Calculated properties

1. rubidium lithium oxide Rb₃LiO₂ [Pn3̄m]: MACE-MPA-0 (machine-learned potential) unit-cell volume 287.6 Å³, number of atoms in the cell 12
2. C₂₆H₃₄I₂N₆Ni [P1̄]: r2SCAN+rVV10 unit-cell volume 683.8 Å³, number of atoms in the cell 69
3. AgSbSn [Amm2]: r²SCAN unit-cell volume 146.7 Å³, number of formula units Z 2
4. ReMn₂Ga intermetallic [Fm3̄m]: PBEsol unit-cell volume (16 atoms) 193.6 Å³
5. niobium molybdenum selenide NbMoSe₄ [Pmmn]: rVV10 unit-cell volume (Z = 2) 264.6 Å³
6. copper cadmium mercury bromide Cu₄CdHgBr₈ [Amm2]: PBEsol unit-cell volume 737.0 Å³, number of atoms in the cell 28, volume per atom 26.32 Å³
7. Ni₂GaAl intermetallic [P6₃/mmc]: PET-OMat-S (machine-learned potential) unit-cell volume (8 atoms) 104.2 Å³
8. chalcopyrite AISe [I4̄2d]: r2SCAN0 unit-cell volume (Z = 4) 444.1 Å³, volume per atom 27.76 Å³
9. NaAlO₂ (sodium aluminum dioxide) [P6₃/mmc]: PBEsol unit-cell volume 89.63 Å³, number of formula units Z 2
10. yttrium ruthenate pyrochlore: r²SCAN unit-cell volume (Z = 8) 1045 Å³
11. lead bismuth sulfide PbBi₃S₆ [Cmc2₁]: r2SCAN+rVV10 unit-cell volume (40 atoms) 1026 Å³
12. strontium calcium germanide SrCaGe [Pnma]: PET-MAD-S 1.6 (machine-learned potential) unit-cell volume 364.9 Å³, number of formula units Z 4, volume per atom 30.41 Å³